Computed values

β-lead tellurite | r2SCAN | net spin moment 0.00 μB/atom
Sr16CuCo7Mo8O48 (P-1) | r2SCAN+U | net spin moment 0.03 μB/atom
Hf3Au4Sn4 (Pmn21) | r2SCAN | net spin moment 0.00 μB/atom
tetragonal CrFe₂PtN (No. 123) | r2SCAN | net spin moment 0.63 μB/atom
Ac3I2O10 (I4/mmm) | r2SCAN | net spin moment 0.06 μB/atom
trigonal europium(III) fluoride (No. 164) | r2SCAN | net spin moment 1.50 μB/atom
hexagonal SrMo₃Te₃ (No. 176) | r2SCAN+rVV10 | net spin moment 0.00 μB/atom
tetragonal Nb₄VBi₂ (No. 139) | r2SCAN | net spin moment 0.00 μB/atom
tetragonal SrBeSbH (No. 129) | r2SCAN+rVV10 | net spin moment 0.00 μB/atom
tetragonal MgPd₁₄Pt (No. 123) | r2SCAN | net spin moment 0.30 μB/atom
AgSbTeS (Pnma) | vdW-DF3-opt2 | net spin moment 0.00 μB/atom
orthorhombic Ni₅Ru (No. 65) | r2SCAN | net spin moment 0.95 μB/atom
orthorhombic Bi₂NpO₆ (No. 58) | r2SCAN+U | net spin moment 0.11 μB/atom
ReGe2 (C2/m) | r2SCAN | net spin moment 0.00 μB/atom
tetragonal Ca₂CuO₂Br₂ (No. 139) | r2SCAN+rVV10 | net spin moment 0.00 μB/atom
cubic Fe₃Ge (No. 221) | BLYP | net spin moment 1.61 μB/atom; vs lab value: saturation moment per atom 1.65 μB (cubic)
orthorhombic PbMn₃(PO₄)₃ (No. 74) | r2SCAN+U | net spin moment 0.00 μB/atom
rhombohedral AlCr₃VSe₈ (No. 160) | r2SCAN | net spin moment 0.77 μB/atom
tetragonal La₂Ag (No. 139) | r2SCAN | net spin moment 0.45 μB/atom
orthorhombic Ti₂Ni₂Si₃ (No. 63) | r2SCAN | net spin moment 0.00 μB/atom
monoclinic Ti₄Mo₃ (No. 12) | r2SCAN | net spin moment 0.06 μB/atom
trigonal VPt₂Al₃ (No. 164) | r2SCAN (remark: the magnetic order is undecided) | net spin moment 0.00 μB/atom
Ba3W2O9 (R-3c) | HSE06 | net spin moment 0.00 μB/atom
Ba2CdOsO6 (Fm-3m) | AM05 | net spin moment 0.20 μB/atom